First-principles data

With optB88-vdW, we obtain for Ga13CN (R3m) a volume of the conventional unit cell (hexagonal axes) of 914.1 Å³ and a number of formula units Z of 3.
With DFT (r2SCAN), we obtain for monoclinic BiRh2Si3 (Pm, monoclinic) a conventional cell volume (Z = 13) of 1416 Å³.
Calculations on monoclinic Ca4MnO5 (C2/m, monoclinic) with hybrid DFT (HSE06) yield a cell volume (20 atoms) of 263.6 Å³.
With DFT (r2SCAN), we obtain for NiRh6Pt5 (Immm) a volume of the conventional unit cell of 341.3 Å³ and a number of formula units Z of 2.
With DFT-PBEsol, we obtain for orthorhombic CdHgMgS3 (C222, orthorhombic) a unit-cell volume of 581.4 Å³ and a number of atoms in the cell of 24.
Calculations on K2OsZnC6N6 (Fm-3m) with hybrid DFT (HSE06) yield a unit cell volume (64 atoms) of 1202 Å³.
With DFT (r2SCAN), we obtain for orthorhombic Al2N3NaZn (Pbca, orthorhombic) a unit-cell volume (Z = 8) of 644.0 Å³.
Calculations on triclinic Cu24OP8S15Se16 (P1, triclinic) with r²SCANh yield a unit cell volume (64 atoms) of 1197 Å³.
Calculations on cubic B6Y (Pm-3m, cubic) with PET-OMat-S (machine-learned potential) yield a conventional cell volume (Z = 1) of 68.86 Å³.
With DFT (r2SCAN), we obtain for TaW2Ge (P42/mmc) a unit cell volume of 125.9 Å³ and a number of formula units Z of 2.
With r²SCAN+rVV10, we obtain for rhombohedral B3DyO6 (R-3, rhombohedral) a conventional cell volume (hexagonal axes, Z = 6) of 668.4 Å³ and a volume per atom of 11.14 Å³.
With DFT (r2SCAN), we obtain for ZrO2 (P42/nmc) a unit-cell volume of 67.81 Å³ and a number of formula units Z of 2.